{"compound": "VAgO2F2", "space_group": "P21/m, monoclinic", "method": "r2SCAN", "remark": "has imaginary modes", "electronic part of the relative permittivity (εel)": 4.91, "refractive index": 2.22, "refractive index anisotropy (Δn)": 0.442, "below-gap reflectance": 0.143, "αe [Å³ per formula unit]": 10.6, "ωLO,max [cm⁻¹]": 1011}
{"compound": "SnHgEu", "space_group": "P63mc, hexagonal", "method": "r2SCAN", "Re(ε) at 633 nm": 19, "Im(ε) at 633 nm": 39}
{"compound": "Ga3Sr2Ba2", "space_group": "C2/m, monoclinic", "method": "r2SCAN", "principal EFG component Vzz at the Ba site [×10²¹ V/m²]": 7.97, "quadrupole asymmetry parameter for barium": 0.58, "Ba quadrupolar coupling magnitude [MHz]": 45.5, "frequency of the uppermost Ba NQR line [MHz]": 24.0, "principal EFG component Vzz at the Sr site [×10²¹ V/m²]": 1.97, "quadrupole asymmetry parameter for strontium": 0.83}
{"compound": "TaBa3NaO6", "space_group": "R-3c, rhombohedral", "system": "free holes", "method": "HSE06 with spin–orbit coupling", "remark": "The holes are so heavy that they may hop rather than move in bands, which the calculation assumes", "S (900 K, doping 1e+18 cm⁻³) [uV/K]": 856, "S (900 K, doping 1e+19 cm⁻³) [uV/K]": 658, "S (900 K, doping 1e+20 cm⁻³) [uV/K]": 460, "S (900 K, doping 1e+21 cm⁻³) [uV/K]": 262}
{"compound": "amorphous Ge0.12Sb0.19Te0.38Se0.31", "method": "r2SCAN+rVV10", "remark": "a learned potential made the glass", "density [g/cc]": 5.23}
{"compound": "HgCd4Te5", "space_group": "R3m, rhombohedral", "method": "PBEsol", "frequency of the lowest Γ-point optical mode (negative values denote imaginary frequencies) [cm⁻¹]": 18.16}
{"compound": "TiKRb2Cl6", "space_group": "Immm, orthorhombic", "method": "r2SCAN+U+rVV10", "effective mass of electrons along the crystallographic a axis [mₑ]": 2.4, "effective mass of electrons along the crystallographic b axis [mₑ]": 3.9, "electron effective mass along [001] [mₑ]": 36}
{"compound": "Pt2Mo", "space_group": "Immm, orthorhombic", "system": "-1.5% uniaxial strain along [100]", "method": "PBEsol+SOC", "DOS within ~0.2 eV of EF [states/eV per atom]": 0.625, "mean Fermi speed [10⁵ m/s]": 4.944}
{"compound": "CaPdGaGe2", "space_group": "I-4m2", "method": "r2SCAN", "theoretical electronic band gap [eV]": 0.00}
{"compound": "Cs4(SH)2Se", "space_group": "I4/mmm", "method": "r2SCAN+rVV10", "m*_DOS (electrons) [mₑ]": 0.50, "effective conduction band density of states (300 K) [cm⁻³]": 8.8e+18, "energy of the next conduction band above the lowest one [eV]": 0.90, "hole effective mass [mₑ]": 7.2, "valence band DOS mass [mₑ]": 9.7, "effective valence band density of states (300 K) [cm⁻³]": 7.5e+20}
{"compound": "C19H15BrO3", "space_group": "P-1, triclinic", "method": "r2SCAN+rVV10", "m*_DOS (electrons) [mₑ]": 5.3, "effective conduction band density of states (300 K) [cm⁻³]": 3.1e+20, "energy of the next conduction band above the lowest one [eV]": 0.11, "hole effective mass [mₑ]": 3.9, "valence band DOS mass [mₑ]": 4.0, "effective valence band density of states (300 K) [cm⁻³]": 2e+20}
{"compound": "Pd8Hf", "space_group": "I4/mmm, tetragonal", "method": "r2SCAN", "mean atomic volume [Å³/atom]": 15.3}